First-principles data

r2SCAN gives trigonal BaPtTeO₆ (P312, No. 149) an electron density-of-states effective mass of 3.4 mₑ, a NC (300 K) of 1.5e+20 cm^-3, an energy separation to the next conduction band of 0.58 eV, a valence-band hole effective mass of 7.2 mₑ, a hole density-of-states effective mass of 11 mₑ and a Nv at room temperature of 9.7e+20 cm^-3.
r2SCAN+rVV10 predicts that monoclinic Cs₂NdSmSe₄ (P2/m, No. 10) has an electron density-of-states effective mass of 1.1 mₑ, a NC (300 K) of 3e+19 cm^-3, an energy separation to the next conduction band of 0.00 eV, a valence-band hole effective mass of 0.76 mₑ, a hole density-of-states effective mass of 1.5 mₑ and a Nv at room temperature of 4.5e+19 cm^-3.
r2SCAN gives monoclinic Li₅Hf₂F₁₃ (C2/m, No. 12) an electron density-of-states effective mass of 7.0 mₑ, a NC (300 K) of 4.7e+20 cm^-3, an energy separation to the next conduction band of 0.02 eV, a valence-band hole effective mass of 4.2 mₑ, a hole density-of-states effective mass of 12 mₑ and a Nv at room temperature of 9.8e+20 cm^-3.
r2SCAN+U+rVV10 predicts that triclinic C₇H₁₄MnO₁₂ (P1̄, No. 2) has an electron density-of-states effective mass of 10 mₑ, a NC (300 K) of 8e+20 cm^-3, a gap to the next-higher conduction band in the same spin channel of 0.14 eV, a hole density-of-states effective mass of 26 mₑ, a Nv at room temperature of 3.4e+21 cm^-3 and an E(VB) − E(VB−1) in the spin channel of the valence-band maximum of 0.00 eV.
r2SCAN+U+rVV10 gives trigonal Mo₃SeBr₇ (P3m1, No. 156) an electron density-of-states effective mass of 2.6 mₑ, a NC (300 K) of 1e+20 cm^-3, a gap to the next-higher conduction band in the same spin channel of 0.05 eV, an E_CBM(opposite spin) − E_CBM of 0.31 eV, a valence-band hole effective mass of 5.4 mₑ and a hole density-of-states effective mass of 5.7 mₑ.
r2SCAN+rVV10 gives orthorhombic Rb₂PdPt₂S₄ (Fmmm, No. 69) an electron density-of-states effective mass of 1.7 mₑ, a NC (300 K) of 5.5e+19 cm^-3, an energy separation to the next conduction band of 0.81 eV, a valence-band hole effective mass of 1.3 mₑ, a hole density-of-states effective mass of 1.3 mₑ and a Nv at room temperature of 3.6e+19 cm^-3.
r2SCAN predicts that BiZnO3 (R3) has an electron density-of-states effective mass of 1.2 mₑ, a NC (300 K) of 3.3e+19 cm^-3, an energy separation to the next conduction band of 3.09 eV, a valence-band hole effective mass of 2.5 mₑ, a hole density-of-states effective mass of 7.9 mₑ and a Nv at room temperature of 5.6e+20 cm^-3.
r2SCAN+rVV10 gives orthorhombic Cs₅GeAs₃ (Pnma, No. 62) an electron density-of-states effective mass of 2.2 mₑ, a NC (300 K) of 8.1e+19 cm^-3, an energy separation to the next conduction band of 0.00 eV, a valence-band hole effective mass of 3.4 mₑ, a hole density-of-states effective mass of 3.9 mₑ and a Nv at room temperature of 1.9e+20 cm^-3.
r2SCAN predicts that MnFe3S4 (P-43m) has an electron density-of-states effective mass of 3.1 mₑ, a NC (300 K) of 1.3e+20 cm^-3, a gap to the next-higher conduction band in the same spin channel of 0.27 eV, a valence-band hole effective mass of 27 mₑ, a hole density-of-states effective mass of 18 mₑ and a Nv at room temperature of 1.9e+21 cm^-3.
r2SCAN gives 21R-SiC (R3m) an electron density-of-states effective mass of 1.7 mₑ, a NC (300 K) of 5.5e+19 cm^-3, an energy separation to the next conduction band of 0.25 eV, a valence-band hole effective mass of 1.2 mₑ, a hole density-of-states effective mass of 2.4 mₑ and a Nv at room temperature of 9.2e+19 cm^-3. In the lab, SiC (6H, P63mc) shows a hole mass of 1 m_e (p-type, Hall measurements).
r2SCAN+U gives Li4CoAlO6 (C2) an electron density-of-states effective mass of 9.9 mₑ, a NC (300 K) of 7.8e+20 cm^-3, a gap to the next-higher conduction band in the same spin channel of 0.01 eV, a valence-band hole effective mass of 3.4 mₑ, a hole density-of-states effective mass of 5.3 mₑ and a Nv at room temperature of 3e+20 cm^-3.
r2SCAN+rVV10 gives monoclinic C₂H₈Cl₂CuN₄ (C2/c, No. 15) an electron density-of-states effective mass of 15 mₑ, a NC (300 K) of 1.5e+21 cm^-3, a gap to the next-higher conduction band in the same spin channel of 0.00 eV, a hole density-of-states effective mass of 18 mₑ, a Nv at room temperature of 2e+21 cm^-3 and an E(VB) − E(VB−1) in the spin channel of the valence-band maximum of 0.00 eV.